Computed values

La2ThIn (space group P4/mmm, no. 123)
functional: PBEsol with the coupling to phonons
Sommerfeld coefficient γ: 33.57 mJ/(mol K²)